First-principles data

Q: What does DFT (r2SCAN) give for Ta2VC2 [R-3m, no. 166]?
A: The total magnetic moment is 0.00 μB per formula unit.